crystal; symmetry; system; method; result
HfTaAl₂ intermetallic; Cmmm; -; DFT-HSE06; lowest zone-center optical phonon frequency (negative if imaginary) 72.81 cm⁻¹
CaTeF₆; Fm3̄m; -; SevenNet-0 (machine-learned potential); lowest zone-center optical phonon frequency (negative if imaginary) -66.14 cm⁻¹
VRu₂Cd intermetallic; Fm3̄m; pressure: 10 GPa; PET-MAD-S 1.6 (machine-learned potential); lowest zone-center optical phonon frequency (negative if imaginary) 174.5 cm⁻¹
Sc₃YAl₈ intermetallic; P3m1; -; DFT-PBEsol; "lowest zone-center optical phonon frequency (negative if imaginary) 135.7 cm⁻¹; phonon resistivity ρph perpendicular to c at T = 300 K 23.82 uOhm cm; phonon-limited resistivity along the c axis at 300 K 20.49 uOhm cm; electron-phonon coupling strength λ 0.269; electron mean free path λ (300 K) 7.408 nm"
MgNi₂B₂ (magnesium nickel boride); I4/mmm; -; MACE-MPA-0 (machine-learned potential); lowest zone-center optical phonon frequency (negative if imaginary) 178.4 cm⁻¹
AgCuMgSnTe₄; I4̄; -; DFT-r2SCAN; lowest zone-center optical phonon frequency (negative if imaginary) 37.97 cm⁻¹
LaZrBi; P4/nmm; -; HSEsol; lowest zone-center optical phonon frequency (negative if imaginary) 65.59 cm⁻¹
ordered Sc₀.₅Al₀.₅N; C2/m; -; HISS; lowest zone-center optical phonon frequency (negative if imaginary) 212.0 cm⁻¹
CdSnO₃ (cadmium tin oxide); Cmcm; lattice fixed to that of SrSnO₃; DFT-HSE06; lowest zone-center optical phonon frequency (negative if imaginary) -35.97 cm⁻¹
CsBeAs (cesium beryllium arsenide); P6̄m2; -; DFT-PBEsol; lowest zone-center optical phonon frequency (negative if imaginary) 70.11 cm⁻¹
Ba₂LaNbO₆ (barium lanthanum niobium oxide); C2/m; -; DFT-PBEsol; "lowest zone-center optical phonon frequency (negative if imaginary) 64.30 cm⁻¹; ⟨ε∞⟩ 4.938; static refractive index n(0) averaged over directions 2.222"
PtAu2; C2/m; +2.4% uniaxial strain along [100]; EAM (force field); lowest zone-center optical phonon frequency (negative if imaginary) 66.23 cm⁻¹
SiBr₂Cl; C2/m; pressure: 1 GPa; HSE06+D3; lowest zone-center optical phonon frequency (negative if imaginary) 19.60 cm⁻¹
HgGaBr₄ (mercury gallium bromide); P1̄; pressure: 3 GPa; rVV10; lowest zone-center optical phonon frequency (negative if imaginary) 24.39 cm⁻¹
2H-CrS₂; P6₃/mmc; [112̄0], [0001] shear strain component = +1.8%; HSE06+D3; lowest zone-center optical phonon frequency (negative if imaginary) 20.20 cm⁻¹
ScSnTe₃ (scandium tin telluride); P3̄1m; -; HSE06+D3(BJ); lowest zone-center optical phonon frequency (negative if imaginary) 42.44 cm⁻¹